SrGeN2 (space group No. 122) by DFT-r2SCAN → unit cell volume 229.3 Å³, number of formula units Z 4
Cu2HgSiS4 (space group No. 7) by DFT-PBEsol → conventional cell volume 300.6 Å³, number of atoms in the cell 16, volume per atom 18.79 Å³
Al2GeSe (space group No. 122) by DFT-r2SCAN → unit cell volume 378.3 Å³, number of atoms in the cell 16
CaRu2P2 (space group No. 69) by r²SCAN+SOC → cell volume (Z = 4) 322.9 Å³, volume per atom 16.14 Å³